Simulation summary

According to r2SCAN, harmonic, Be2NbN3 in Cc has a zero-point energy (r2SCAN) of 95.9 meV atom⁻¹ and a phonon entropy at 298 K calculated with r2SCAN of 71.4 J/(mol K).